First-principles data

crystal, space group, theory, remark, configurational energy (Imm2 ordering taken as zero) [meV atom⁻¹]
Cd3S2Te, Cc, LDA, doubtful: it includes the strain energy of another functional's geometry, -1.230